Computed values

LiNaBi2Te4 in P2/m by DSH -> computed E_g (direct) 1.693 eV
ScNi2/BP(001) stack by r2SCAN with HSE06 band edges (remark: this method failed its lab check) -> n-type Schottky barrier 1.05 eV, p-type Schottky barrier 0.90 eV
BaSr2Zn2Ga2 in R-3m by r2SCAN+rVV10 -> T_vis of a 10 nm film 53 %, spectral width of the hyperbolic regime 0.00 eV, mean imaginary part of the interband dielectric function from 800 to 2500 nm 30
Co2Ni2Ga in R-3m by DFT-r2SCAN -> ρ × λ (worst axis) 16.6 ×10⁻¹⁶ Ω m²
tetragonal W2SnP in P4mm, No. 99 by PET-OMAD-S (machine-learned potential) -> atomic volume 16.5 A^3/atom
Ca4Bi2O(001) (I4/mmm) on a SiO2(001) (I-42d) substrate by r2SCAN+rVV10 -> shortest distance across the interface 2.13 Å, interface dipole -2.41 eV
tetragonal KBa4Sb3O in I4/mcm, No. 140 by r2SCAN+SOC (remark: The undoped crystal's own electrons and holes change the coefficient by 10 μV/K or more up to 10¹⁸ per cm³ at 900 K, and the second set's often at heavier doping and lower temperature too. Those values hang on the gap, and on giving electrons and holes the same relaxation time. r2SCAN usually makes a gap too narrow. HSE06 gives these bands a gap of 1.59 eV) -> Seebeck tensor component S_aa at 600 K without doping -782 uV/K, Seebeck tensor component S_aa at 900 K without doping -575 uV/K, thermopower S (undoped, c direction, 600 K) -490 uV/K, thermopower S (undoped, c direction, 900 K) -373 uV/K
kermesite (Sb2OS2) in P-1 by r2SCAN+rVV10 -> electron effective mass m* (in-plane) 2.9 mₑ, electron DOS mass m_de 1.6 mₑ, CB effective density of states at room temperature 4.9e+19 per cm³, energy separation to the next conduction band 0.32 eV, hole mass 1.3 mₑ, in-plane hole effective mass 1.9 mₑ
trigonal ScAlP2 in P3m1, No. 156 by r2SCAN+rVV10 -> formation energy per atom -0.98 eV/atom
triclinic NiGaO3 in P-1, No. 2 by r2SCAN+U -> vibrational free energy at 50 K 73 meV/atom, vibrational free energy at 100 K 72 meV/atom, vibrational free energy at 200 K 66 meV/atom, vibrational free energy at 298 K 53 meV/atom, vibrational free energy at 600 K -21 meV/atom, vibrational free energy at 1000 K -174 meV/atom
LaInSn2Br8 in P2/m by r2SCAN+rVV10 -> electron mass parallel to the b-axis 0.35 mₑ, effective electron mass at 9° to the c direction 2.0 mₑ, CB effective mass m_e* at 9° from the a* direction 12 mₑ
tetragonal CaLa2Te4 in I-42d, No. 122 by r2SCAN+rVV10 (remark: without LO-TO splitting) -> maximum zone-center phonon frequency (no LO-TO splitting) 169 cm^-1
(100)-oriented orthorhombic CaCu2GaGe surface in Imm2, No. 44, 12.0 Å thick film by HSE03 -> E_vac − E_F 3.42 eV
monoclinic Tb3HfS6 in P21/m, No. 11 by r2SCAN+rVV10 (remark: 4f moments left out) -> net magnetization 0.00 μ_B/atom
delafossite copper gallium oxide by DFT-HSE06 -> lattice thermal conductivity along the most conductive direction at room temperature from the Boltzmann transport equation with HSE06 44.77 W/(m·K)
rhombohedral TlPtF6 in R-3, No. 148 by DFT-r2SCAN -> energy offset between the first and second valence bands 0.38 eV
Sc3RhPtGa3Ge in P-6 by DFT-r2SCAN (remark: metallic, and in good metals electrons carry most of the heat) -> K/μ 2.25, longitudinal sound velocity v_L 5.04 km s⁻¹, S-wave velocity V_S 2.66 km s⁻¹, average sound velocity 2.98 km s⁻¹, Debye temperature θ_D 343 K, minimal lattice thermal conductivity (k_min) 0.86 W/(m·K)
K2CdU2Se6 in C2/m by r2SCAN+rVV10 -> magnitude of m_s(U) with SOC 1.88 μ_B, net spin moment with SOC 3.78 μB per formula unit
hexagonal Zr2Ta3Fe in P63/mmc, No. 194 by DFT-r2SCAN -> ρ × λ (worst axis) 17.2 ×10⁻¹⁶ Ω m², current spin polarization -1 %
AlZrOxNy glass (Al:Zr = 79:21, O:N = 75:25) by r2SCAN+rVV10 (remark: a learned potential made the glass) -> mass per unit volume 3.82 g/cm³
tetragonal Ba2HfSe4 in I4/mmm, No. 139, n-type conduction by HSE06+SOC -> (S²σ/τ)_max at room temperature 7.0 ×10¹⁰ W/(m K² s), (S²σ/τ)_max at T = 600 K 13 ×10¹⁰ W/(m K² s), (S²σ/τ)_max at T = 900 K 19 ×10¹⁰ W/(m K² s)
tetragonal MgCu2SiS4 in I-42m, No. 121 by PET-OMAD-S (machine-learned potential) (remark: without LO-TO splitting) -> maximum zone-center phonon frequency (no LO-TO splitting) 501 cm^-1
CoSi2 on Si(001), with segregated Sr by r2SCAN with HSE06 band edges (remark: this method failed its lab check) -> n-type Schottky barrier 0.29 eV, p-type Schottky barrier 0.83 eV
cubic Mg2AlNbO6 in Fm-3m, No. 225 by DFT-r2SCAN -> m_e* 0.35 mₑ